First-principles data

Fr2TaOCl5 (#107) | PET-MAD-S 1.6 (machine-learned potential) | unit cell volume (Z = 2): 542.1 Å³ | volume per atom: 30.12 Å³
Cs2Ga2SeTe3 (#5) | r²SCAN | unit cell volume: 614.2 Å³ | number of atoms in the cell: 16
Ti2Ge5C7 (#160) | GFN1-xTB (tight binding) | unit cell volume (hexagonal axes, Z = 3): 511.0 Å³
NaAlTa(PO4)3 (R3c) | r²SCAN | unit cell volume (hexagonal axes, 108 atoms): 1364 Å³
BaLaNaS3 (#63) | r²SCAN | unit cell volume: 658.1 Å³ | number of atoms in the cell: 24 | volume per atom: 27.42 Å³
PdAl (#62) | AM05 | unit cell volume (8 atoms): 113.8 Å³
zinc-blende cuprous chloride (#216) | PBE | unit cell volume (Z = 4): 160.0 Å³
In2Al2NAs3 (#156) | LDA | unit cell volume (Z = 1): 175.1 Å³ | volume per atom: 21.88 Å³
Cu2InAlTe2Se2 (P1) | HSE06 | unit cell volume: 209.0 Å³ | number of formula units Z: 1 | volume per atom: 26.13 Å³
fcc gold | PBE | unit cell volume (4 atoms): 72.83 Å³
Ir7NiGe4 (#12) | r²SCAN | unit cell volume (Z = 2): 338.2 Å³
CsLiCdS2 (#119) | PET-OMat-S (machine-learned potential) | unit cell volume (10 atoms): 266.6 Å³